First-principles data

crystal & method & remark & result \\
\hline
film of PtCoO2(01-12) on Nb3S4(10-10) & r²SCAN+rVV10 & - & work of separation per unit area 1.58 J/m^2; minimum atom–atom distance between film and substrate 2.07 Å; contact potential 1.62 eV \\
film of Al(110) on hexagonal Si3N4(10-10), coincidence cell 2 & r²SCAN+rVV10 & this method failed a lab check: work of separation & work of separation per unit area 2.75 J/m^2 \\
Pm-3n Nb3Ge(100) on Fm-3m LiCl(100) & r²SCAN+rVV10 & this method failed a lab check: work of separation & work of separation per unit area 0.629 J/m^2 \\
film of cubic CuI(100) on SrS2(001), coincidence cell 2 & r²SCAN+rVV10 & - & work of separation per unit area 1.30 J/m^2; minimum atom–atom distance between film and substrate 2.20 Å; interfacial dipole shift -0.411 eV \\
film of HfW2(100) on AlInN2(010) [wurtzite (10-10)] & r²SCAN+rVV10 & this method failed a lab check: work of separation & work of separation per unit area 4.12 J/m^2 \\
film of In(101) on HfH2(101) & r²SCAN+rVV10 & - & work of separation per unit area 1.85 J/m^2; minimum atom–atom distance between film and substrate 2.77 Å; contact potential 0.180 eV \\
film of Zn2SiO4(21-31) on GeSb2Te4(0001) & r²SCAN+rVV10 & - & work of separation per unit area 0.451 J/m^2; minimum atom–atom distance between film and substrate 2.66 Å; interfacial dipole shift 1.04 eV \\
film of Al(111) on LiZn(111) & r²SCAN+rVV10 & - & work of separation per unit area 1.27 J/m^2; minimum atom–atom distance between film and substrate 2.56 Å; contact potential 1.15 eV \\
film of HfSi2(010) on TmAu(110) & r²SCAN+rVV10 & - & work of separation per unit area 3.00 J/m^2; minimum atom–atom distance between film and substrate 2.62 Å; contact potential 1.73 eV \\
Cu(001)/Pb-ended PbTiO3(100) stack & r²SCAN+rVV10 & this method failed a lab check: a work of adhesion's change between two substrates & interface separation energy 0.880 J/m^2; Wad (capped at 2γ_metal) 0.881 J/m^2; contact angle θ 124 deg \\
film of Ir4Si5(001) on BaS3(100) & r²SCAN+rVV10 & this method failed a lab check: work of separation & work of separation per unit area 1.53 J/m^2 \\
Pca21 Bi2MoO6(110) on R-3m LiCoO2(10-14) & r²SCAN+rVV10 & - & work of separation per unit area 0.953 J/m^2; minimum atom–atom distance between film and substrate 1.85 Å; interfacial dipole shift -0.124 eV \\
Ag(111)/Ga-ended Ti2GaC(0001) stack & r²SCAN+rVV10 & - & interface separation energy 2.26 J/m^2; Wad (capped at 2γ_metal) 2.26 J/m^2; contact angle θ 34.7 deg; vertical distance across the interface 2.19 Å \\
I-42d ZnSnP2(110) on I-42d CuInSe2(110) & r²SCAN+rVV10 & - & work of separation per unit area 1.49 J/m^2; minimum atom–atom distance between film and substrate 2.22 Å; interfacial dipole shift 0.0289 eV \\
film of Hf2Si(101) on AlInN2(110) [wurtzite (10-10)] & r²SCAN+rVV10 & this method failed a lab check: work of separation & work of separation per unit area 2.49 J/m^2 \\
film of PrMg2(110) on HoMg(110) & r²SCAN+rVV10 & - & work of separation per unit area 1.79 J/m^2; minimum atom–atom distance between film and substrate 3.02 Å; contact potential -0.56 eV \\
Fm-3m Au(111) on I4/mmm TiAl3(101) & r²SCAN+rVV10 & - & work of separation per unit area 3.17 J/m^2; minimum atom–atom distance between film and substrate 2.45 Å; contact potential 0.81 eV \\
film of KNbO3(010) on Ca3SiO(100) & r²SCAN+rVV10 & - & work of separation per unit area 1.11 J/m^2; minimum atom–atom distance between film and substrate 2.25 Å \\
film of SrTiO3(110) on PbTi3O7(100) & r²SCAN+rVV10 & - & work of separation per unit area 1.36 J/m^2; minimum atom–atom distance between film and substrate 1.87 Å; interfacial dipole shift 0.807 eV \\
film of ZrS3(001) on Sb2Te3(0001) & r²SCAN+rVV10 & - & work of separation per unit area 0.28 J/m^2; minimum atom–atom distance between film and substrate 3.75 Å; interfacial dipole shift -0.01 eV \\
Pnma GeSe(100) on Aea2 Si2CN4(100) & r²SCAN+rVV10 & - & work of separation per unit area 0.72 J/m^2; minimum atom–atom distance between film and substrate 1.91 Å; interfacial dipole shift -0.42 eV \\
P63/mmc Zr(10-10) on R-3m RbYS2(10-11) & r²SCAN+rVV10 & this method failed a lab check: work of separation & work of separation per unit area 1.28 J/m^2 \\
film of WS2(0001) on Cu3TaS4(110) & r²SCAN+rVV10 & - & work of separation per unit area 0.39 J/m^2; minimum atom–atom distance between film and substrate 2.21 Å; interfacial dipole shift -0.48 eV \\
F-43m ZnS(111)A on R-3m YOF(01-12), fit 3 & r²SCAN+rVV10 & - & work of separation per unit area 1.08 J/m^2; minimum atom–atom distance between film and substrate 2.02 Å; interfacial dipole shift 0.720 eV \\